DFT results

| Crystal | Symmetry | Functional | Result |
|---|---|---|---|
| ordered Cd0.25Zn0.75S | P3m1 | Stillinger-Weber (force field) | volume of the conventional unit cell 167.7 Å³; number of atoms in the cell 8 |
| AgCs3O | P63/mmc | vdW-DF-cx | volume of the conventional unit cell 367.9 Å³; number of formula units Z 2 |